DFT results

Fe7CoAlSn in R3m; r²SCAN; net magnetic moment 19.4 μB per formula unit
cesium sodium manganese hydride (CsNaMnH₆) in No. 216; TASK (remark: another spin order may be lower); net moment 3.00 μB/formula unit
lanthanum aluminum nitride (LaAl₂N₃) in No. 36; r2SCAN+rVV10; magnetic moment 0.00 μB/formula unit
LaZnPO in No. 166; r²SCAN; total spin moment 0.00 μB per formula unit
MnBBiO in No. 26; r²SCAN; total spin moment 0.00 μB per formula unit
NbSiO₄ in No. 140; r²SCAN; net moment per formula unit 1.00 μB
Sc₂Ti₁₁Mo₈Pt₃B₂₄ in No. 47; PBEsol; total spin moment per formula unit 0.00 μB
intermetallic MnCo₂Al₄ in No. 166; revTPSS (remark: other calculations of this phase find no net moment); total spin moment 3.13 μB per formula unit